Calculated properties

Q: What does r2SCAN give for orthorhombic URu2Al10 (space group Cmcm)?
A: The largest spin moment within a sphere is 2.44 μB.

Q: What does r2SCAN+U give for 6H-A Ba3NiSb2O9?
A: The largest spin moment within a sphere is 1.73 μB and the best other order less best altermagnet is -9.0 meV per magnetic atom.

Task: estimate the r2SCAN+U result for triclinic Mn8O21 (space group P-1).
Answer: largest spin moment within a sphere 2.77 μB

Q: What does r2SCAN give for orthorhombic CaFe2Al3 (space group Cmcm)?
A: The largest spin moment within a sphere is 2.31 μB and the best other order less best altermagnet is -379 meV per magnetic atom.

Task: estimate the r2SCAN result for tetragonal Sr2Ag2NiO2Se2 (space group I4/mmm).
Answer: largest spin moment within a sphere 1.52 μB

Task: estimate the r2SCAN+U+rVV10 result for triclinic FeOF3 (space group P-1).
Answer: largest spin moment within a sphere 4.07 μB

Q: What does r2SCAN give for Ta2Co2Zn (space group P4/mbm)?
A: The largest spin moment within a sphere is 0.74 μB, the mean spin splitting in the top 1 eV of filled states is 0.059 eV and the mean spin splitting in the bottom 1 eV of empty states is 0.086 eV.

Q: What does r2SCAN give for TiFeIr2 (space group P4/mmm)?
A: The largest spin moment within a sphere is 3.12 μB.

Q: What does r2SCAN+U+rVV10 give for monoclinic K3NaFeCl6 (space group C2/c)?
A: The largest spin moment within a sphere is 3.62 μB, the mean spin splitting in the top 1 eV of filled states is 0.016 eV, the mean spin splitting in the bottom 1 eV of empty states is 0.003 eV and the best other order less best altermagnet is -0.2 meV per magnetic atom.

Q: What does r2SCAN give for monoclinic GdTa3O9 (space group C2/m)?
A: The largest spin moment within a sphere is 6.89 μB.

Q: What does r2SCAN give for orthorhombic Y6Co2Zn (space group Immm)?
A: The largest spin moment within a sphere is 1.21 μB.

Task: estimate the r2SCAN result for tetragonal Nb4CrSi3 (space group I4/mcm).
Answer: largest spin moment within a sphere 2.49 μB